Simulation summary

According to r2SCAN, Ga$_2$InLa$_4$ (R-3m) has a volume of the unit cell (hexagonal axes, 21 atoms) of 639.7 Å³ and a volume per atom of 30.46 Å³.
According to EAM (force field), Mo$_4$Ta$_2$Ti (C2/m) has a volume of the unit cell of 229.6 Å³, a number of formula units Z of 2 and a volume per atom of 16.40 Å³.